Computed values

Formula & Symmetry & Case & Functional & Result \\
\hline
HfZrO4 & I41/a & electrons & HSE06+SOC & highest power factor over relaxation time (300 K) 13 ×10¹⁰ W/(m K² s); highest power factor over relaxation time (600 K) 32 ×10¹⁰ W/(m K² s); highest power factor over relaxation time (900 K) 44 ×10¹⁰ W/(m K² s) \\
CaLa2S2F4 & I4/mmm & holes & HSE06+SOC & highest power factor over relaxation time (600 K) 20 ×10¹⁰ W/(m K² s); highest power factor over relaxation time (900 K) 44 ×10¹⁰ W/(m K² s) \\
Hg$_2$(H$_4$TeO$_6$)(H$_6$TeO$_6$)·2H$_2$O & P$\bar{1}$ & p-type carriers & r2SCAN+SOC & highest power factor over relaxation time (300 K) 8.5 ×10¹⁰ W/(m K² s); highest power factor over relaxation time (600 K) 12 ×10¹⁰ W/(m K² s); highest power factor over relaxation time (900 K) 12 ×10¹⁰ W/(m K² s) \\
La$_2$Si$_2$O$_7$ & P2$_1$/c & p-type carriers & r2SCAN+SOC & highest power factor over relaxation time (600 K) 14 ×10¹⁰ W/(m K² s); highest power factor over relaxation time (900 K) 16 ×10¹⁰ W/(m K² s) \\